Calculated properties

r²SCAN run on In2Sn in I4/mmm, nonmagnetic calculation finished: density = 7.22 g/cm³, cohesive energy = 2.61 eV/atom, states at Fermi level = 0.437 per eV per atom
r²SCAN run on VIr2Zn2 in Cmmm (remark: elastically unstable) finished: density = 13.1 g/cm³
r2SCAN0 run on Ca7Mg24CrO32 in C2/m finished: density = 3.64 g/cm³, energy above competing phases = 105 meV/atom
r²SCAN run on amorphous Co82Zr7B6P5 (remark: a learned potential made the glass; some cells are partly ordered) finished: density = 8.33 g/cm³
rVV10 run on Cd2SbAsBr2 in Pm finished: density = 5.302 g/cm³, mean distance to the nearest neighbour = 2.709 Å, mean distance from Sb to its 3 nearest neighbours = 2.758 Å, mean distance from As to its 3 nearest neighbours = 2.705 Å
r2SCAN+rVV10 run on a-GeSbTe (atomic ratio Ge:Sb:Te = 38:15:47) (remark: a learned potential made the glass) finished: density = 5.633 g/cm³, Young's modulus = 28.973 GPa, mean coordination = 2.987, mean bond length = 2.734 Å, formation energy = 0.066 eV/atom
r²SCAN run on Sc6TeO12 in R-3 finished: density = 4.53 g/cm³, energy above competing phases = -23 meV/atom, cohesive energy = 6.52 eV/atom
r2SCAN+rVV10 run on KRh2As2 in I4/mmm finished: density = 6.26 g/cm³, energy above competing phases = -115 meV/atom, cohesive energy = 4.42 eV/atom, states at Fermi level = 0.29 per eV per atom
r²SCAN run on NbPt6Ga in P4/mmm finished: density = 18.05 g/cm³, cohesive energy = 6.02 eV/atom, states at Fermi level = 0.261 per eV per atom
r²SCAN run on CdGeAsP in I212121 finished: density = 5.07 g/cm³, energy above competing phases = 6 meV/atom, cohesive energy = 2.96 eV/atom
r²SCAN run on Hf2CdN in P63/mmc finished: density = 11.97 g/cm³, energy above competing phases = 9 meV/atom, cohesive energy = 5.66 eV/atom, states at Fermi level = 0.33 per eV per atom
r²SCAN run on ordered Ba0.875Ca0.125W2O9Te in Cm finished: density = 6.58 g/cm³, energy above competing phases = 6 meV/atom, cohesive energy = 5.81 eV/atom
r2SCAN+rVV10 run on a-In–Zn–W–O (23.4 at.% In, 9.2 at.% Zn, 5.8 at.% W and 61.6 at.% O) (remark: a learned potential made the glass) finished: density = 6.82 g/cm³
r2SCAN+rVV10 run on a-Ti–Nb–Bi–Si–O (19 at.% Ti, 7.6 at.% Nb, 4.6 at.% Bi, 1.6 at.% Si and 67.2 at.% O) (remark: a learned potential made the glass) finished: density = 4.86 g/cm³
rev-vdW-DF2 run on TaAl5 in P6322 finished: density = 5.40 g/cm³, energy above competing phases = 51 meV/atom, states at Fermi level = 0.65 per eV per atom
r²SCAN run on Na2NiCoO4 in P2/c finished: density = 4.97 g/cm³, energy above competing phases = 7 meV/atom, cohesive energy = 4.35 eV/atom